We ran GGA-PBEsol on monoclinic Ge1 Si3 Ti3 Zr1 (Pm, No. 6) and found that its conventional cell volume (8 atoms) is 124.3 Å³ and its volume per atom is 15.53 Å³.
We ran r²SCAN+rVV10 on orthorhombic F3 O1 Ru1 (Immm, No. 71) and found that its conventional cell volume is 115.0 Å³, its number of atoms in the cell is 10 and its volume per atom is 11.50 Å³.
When GaBN2 (P3m1) is calculated with r2SCAN meta-GGA, the conventional cell volume (Z = 1) is 34.54 Å³.
When trigonal Cd1 N6 Sn3 Zn2 (P31m, No. 157) is calculated with r²SCAN+rVV10, the conventional cell volume is 151.4 Å³ and the number of formula units Z is 1.
When monoclinic Al1 Mg1 O5 P1 (P2<sub>1</sub>/c, No. 14) is calculated with MACE-MPA-0 (machine-learned potential), the conventional cell volume is 411.1 Å³ and the number of formula units Z is 4.
When orthorhombic Ag3 Na1 O2 (Ibam, No. 72) is calculated with GGA-PBE, the conventional cell volume is 397.9 Å³ and the number of formula units Z is 4.
When monoclinic Bi1 Se2 (C2/m, No. 12) is calculated with r²SCAN+rVV10, the conventional cell volume is 667.7 Å³ and the number of atoms in the cell is 24.
When monoclinic Ni1 O4 W1 (P2<sub>1</sub>/c, No. 14) is calculated with r2SCAN meta-GGA, the conventional cell volume is 130.2 Å³ and the number of atoms in the cell is 12.
When double perovskite LiLa<sub>2</sub>RuO<sub>6</sub> is calculated with MACE-MPA-0 (machine-learned potential) (remark: not the ground state), the conventional cell volume (20 atoms) is 252.1 Å³.
When BeMoTe (Cmcm) is calculated with r2SCAN meta-GGA, the conventional cell volume is 212.9 Å³, the number of formula units Z is 4 and the volume per atom is 17.74 Å³.
When AlB2-type LuB2 (P6/mmm) is calculated with GGA-PBEsol, the conventional cell volume is 32.58 Å³, the number of atoms in the cell is 3 and the volume per atom is 10.86 Å³.
We ran r2SCAN meta-GGA on rhombohedral Ho3 Pt2 (R-3, No. 148) and found that its conventional cell volume (hexagonal axes) is 1062 Å³ and its number of formula units Z is 9.
When monoclinic Mg2 Si2 Y1 (C2/m, No. 12) is calculated with GGA-PBEsol, the conventional cell volume (Z = 2) is 197.1 Å³ and the volume per atom is 19.71 Å³.
We ran GGA-PBEsol on wurtzite BP (P63mc) and found that its conventional cell volume (4 atoms) is 46.18 Å³.
When L12 HfAl3 (Pm-3m) is calculated with r2SCAN meta-GGA, the conventional cell volume is 67.01 Å³ and the number of atoms in the cell is 4.
When tetragonal Ga2 Se1 Si1 (I-42d, No. 122) is calculated with HSE06 hybrid DFT, the conventional cell volume (16 atoms) is 373.7 Å³ and the volume per atom is 23.36 Å³.